DFT-r2SCAN gives Cs2 Li1 P1 S4 in #15 a net moment of 0.0 μB/atom.

DFT-r2SCAN predicts that Al2 Mg3 N4 in #164 has a net moment of 0.0 μB/atom.

DFT-PBEsol gives C1 Ge3 La5 in #193 a net moment of 0.0 μB/atom.

DFT-PBEsol predicts that Be3 Mg1 N8 Si4 in #4 has a net moment of 0.0 μB/atom.